| Compound | Space group | Functional | Result |
|---|---|---|---|
| C₄H₅N₃O₂ | P1, no. 1 | r2SCAN+rVV10 | cell volume V (Z = 1) 127.5 Å³ |
| CdCuCsSe₂ | Cmme, no. 67 | PET-OMAD-S (machine-learned potential) | cell volume V (20 atoms) 568.2 Å³; volume per atom 28.41 Å³ |
| InYN₂ | R3̄m, no. 166 | PET-MAD-S 1.6+D3(BJ) (machine-learned potential) | cell volume V (hexagonal axes, 12 atoms) 160.3 Å³ |
| Zn₂NiPd₃ | Cmmm, no. 65 | PET-OMat-S (machine-learned potential) | cell volume V 334.9 Å³; number of formula units Z 4 |
| Ga₄N₃P | R3m, no. 160 | PET-OMat-S (machine-learned potential) | cell volume V (hexagonal axes) 329.2 Å³; number of formula units Z 3; volume per atom 13.72 Å³ |
| Ti₂₀Sc₄N₁₃ | C2/m, no. 12 | r2SCAN | cell volume V 918.3 Å³; number of formula units Z 2 |
| MoTaS₂Se₂ | P6̄m2, no. 187 | PBE+D3(BJ) | cell volume V (Z = 1) 115.4 Å³; volume per atom 19.23 Å³ |
| Pb₄I₇Br | P3m1, no. 156 | r2SCAN+rVV10 | cell volume V 496.8 Å³; number of formula units Z 1 |
| orthorhombic ZnSiN2 | Pna21 | PBEsol | cell volume V 164.5 Å³; number of formula units Z 4 |
| TiLi₂MgS₄ | I4̄2m, no. 121 | MACE-MPA-0 (machine-learned potential) | cell volume V (Z = 2) 350.2 Å³ |
| YScAgIn | F-43m | TPSS | cell volume V (Z = 4) 370.2 Å³; volume per atom 23.14 Å³ |
| Ce2ZrO6 | P-3m1 | SevenNet-0 (machine-learned potential) | cell volume V 115.5 Å³; number of atoms in the cell 9 |
| Mg₂Ti₅ | C2/m, no. 12 | MACE-MPA-0 (machine-learned potential) | cell volume V (Z = 2) 255.5 Å³ |
| ordered MgSe₀.₆S₀.₂Te₀.₂ | Cm, no. 8 | PBEsol | cell volume V (20 atoms) 415.5 Å³ |
| Pt₇YP₂ | I4/mmm, no. 139 | r2SCAN | cell volume V (20 atoms) 322.4 Å³; volume per atom 16.12 Å³ |
| Mn₂NaKO₄ | P2₁/m, no. 11 | r2SCAN+U+rVV10 | cell volume V 191.0 Å³; number of formula units Z 2 |
| Th₅C₄ | R3̄m, no. 166 | r2SCAN | cell volume V (hexagonal axes, Z = 3) 580.8 Å³ |
| Ca2Pd3Si | R-3m | r2SCAN | cell volume V (hexagonal axes, Z = 3) 327.1 Å³ |
| SnTiPb₂O₆ | Pmm2, no. 25 | PBE | cell volume V (Z = 1) 137.9 Å³ |
| CdTbCsSe₃ | Cmcm, no. 63 | vdW-DF2 | cell volume V 832.3 Å³; number of formula units Z 4 |
| AlPN₂ | P3m1, no. 156 | rev-vdW-DF2 | cell volume V (Z = 3) 150.3 Å³ |
| SnMn₂Ti₂ | Cmmm, no. 65 | r2SCAN | cell volume V 172.6 Å³; number of atoms in the cell 10 |
| K3NiF6 | P4/m | r2SCAN+U | cell volume V (Z = 2) 316.4 Å³; volume per atom 15.82 Å³ |
| Cu₇PdNi₄ | P1̄, no. 2 | r2SCAN | cell volume V 136.9 Å³; number of formula units Z 1 |